* LaRhZn2 (space group Cmcm): r²SCAN formation energy relative to the convex hull 29 meV/atom, cohesive energy Ec 3.68 eV/atom, density of states at the Fermi energy 0.47 per eV per atom, γ_bare 4.40 mJ/(mol K²), ρ 7.89 g/cc
* SrLaAuZn (space group P4mm): r²SCAN formation energy relative to the convex hull 57 meV/atom, cohesive energy Ec 3.19 eV/atom, density of states at the Fermi energy 0.63 per eV per atom, γ_bare 5.88 mJ/(mol K²), ρ 7.31 g/cc, SOC-corrected formation energy -0.547 eV/atom
* MgNi4Rh (space group F-43m): r²SCAN formation energy relative to the convex hull 111 meV/atom, cohesive energy Ec 4.34 eV/atom, density of states at the Fermi energy 1.27 per eV per atom, γ_bare 18.00 mJ/(mol K²), ρ 8.21 g/cc
* CrFePd14 (space group P4/mmm): r²SCAN formation energy relative to the convex hull 12 meV/atom, cohesive energy Ec 4.19 eV/atom, density of states at the Fermi energy 1.07 per eV per atom, γ_bare 40.5 mJ/(mol K²), ρ 11.24 g/cc